DFT results

[DFT-r2SCAN] CoGaGe in F4̄3m: electronic density of states near the Fermi level (within about 0.2 eV) = 0.609 states/eV per atom, mean carrier speed at the Fermi energy = 6.268 10⁵ m/s, G_VRH = 43.58 GPa, VRH Young's modulus = 118.5 GPa, elastic constant C11 = 191.7 GPa, elastic constant C12 = 115.6 GPa
[r²SCAN with HSE06 band edges] wurtz-stannite Ag₂CdGeS₄, Ag vacancy (V_Ag), at the allowed chemical potentials that minimize its formation energy: defect formation energy at the valence band maximum (q = +1) = 0.93 eV, defect formation energy at the valence band maximum (q = 0) = 1.01 eV, defect formation energy at the valence band maximum (q = -1) = 1.12 eV
[DFT-r2SCAN] YZr₅ in Amm2: worst-axis resistivity scaling figure of merit ρ_0 × λ = 31.8 ×10⁻¹⁶ Ω m²
[r²SCAN+rVV10] hexagonal Al₅C₃N(0001) deposited on tetragonal SnO₂(101): work of separation = 1.74 J m-2, minimum distance across the interface d_min = 1.84 angstrom, dipole-induced potential shift at the interface = -1.53 eV
[r²SCAN+rVV10] EuGdAgTe₃ in P2₁/m: net magnetization = 0.88 T, spin polarisation at the Fermi level = 100 %
[DFT-r2SCAN] Ag₂GaBO₄ in I4̄: modulus of the boron nuclear quadrupole coupling e²Qq/h = 0.0080 MHz, B NQR frequency ν_NQR (highest line) = 0.004 MHz, V_zz at the O nucleus = 8.04 ×10²¹ V/m², η of the EFG at O = 0.54, modulus of the oxygen nuclear quadrupole coupling e²Qq/h = 4.98 MHz, O NQR frequency ν_NQR (highest line) = 1.42 MHz
[DFT-r2SCAN] Pd₃Ag₄Bi in I4/mmm: average Bader volume per Pd atom = 17.3 Å3, average Bader volume per Ag atom = 16.7 Å3, average Bader volume per Bi atom = 21.9 Å3
[DFT-HSE06] glassy La–O (40 at.% La and 60 at.% O), substitutional Rh impurity at the La site (Rh_La), averaged over sites (remark: this method missed its lab check; a learned potential made the glass): +1 → 0 charge transition level above the valence band top, atoms fixed in the relaxed structure of charge state +1 = 2.56 eV, energy separation from the vertical +1 → 0 level up to the conduction band edge = 2.21 eV, 0 → +1 charge transition level above the valence band top, atoms fixed in the relaxed structure of charge state 0 = 0.51 eV, energy separation from the vertical 0 → +1 level up to the conduction band edge = 4.26 eV, 0 → -1 charge transition level above the valence band top, atoms fixed in the relaxed structure of charge state 0 = 3.42 eV, energy separation from the vertical 0 → -1 level up to the conduction band edge = 1.39 eV
[r²SCAN+rVV10] tetragonal Ti₄O₅(101) deposited on monoclinic LuTaO₄(010): minimum distance across the interface d_min = 1.96 angstrom, dipole-induced potential shift at the interface = -0.916 eV
[HSE06 + SOC] IrGeP in Pmn21: Seebeck coefficient along a at zero doping and T = 300 K = 188 uV/K, Seebeck coefficient along a at zero doping and T = 600 K = 51 uV/K, Seebeck coefficient along a at zero doping and T = 900 K = 4 uV/K, intrinsic b-axis thermopower at 300 K = -174 uV/K, intrinsic b-axis thermopower at 600 K = -176 uV/K, intrinsic b-axis thermopower at 900 K = -164 uV/K
[r²SCAN+rVV10] B₃N₃Cl₆ in R3: distance between the nearest boron and nitrogen atoms = 1.44 angstrom, distance between the nearest nitrogen and chlorine atoms = 1.71 angstrom, distance between the nearest boron and chlorine atoms = 1.74 angstrom
[DFT-HSE06] BaNi₂Ge in R3̄m, (112̄0) slab, slab thickness = 8.2 Å: theoretical bandgap energy = 0.0 eV